{"formula": "Sr2Cu6P5", "sg": "I4/mmm", "case": "compare: mixture", "xc": "BEEF-vdW against the same mixture relaxed again", "BEEF-vdW energy relative to the mixture of competing phases [meV per atom]": 4}